Computed values

At the DFT (r2SCAN) level, RhCoMnSb (F-43m) shows a N(EF) of 0.19 per eV per atom.
According to DFT (r2SCAN), IrFe (I4_1/amd) has a partial DOS of Fe 3d states at EF per eV and Fe atom of 0.62 and a partial DOS of Ir 5d states at EF per eV and Ir atom of 0.58.
According to DFT (r2SCAN), Sc4BN5 (P21) has a calculated band gap of 0.35 eV.
At the DFT (r2SCAN) level, Zn2RhZr (Pmmn) shows a per-atom electron population of the occupied Zr(4d) states of 3.5, a DOS-weighted average of E − EF over occupied Zr 4d states of -2.38 eV, a per-atom electron population of the occupied Rh(4d) states of 8.5, a DOS-weighted average of E − EF over occupied Rh 4d states of -2.62 eV, a per-atom electron population of the occupied Zn(3d) states of 9.9 and a DOS-weighted average of E − EF over occupied Zn 3d states of -7.45 eV.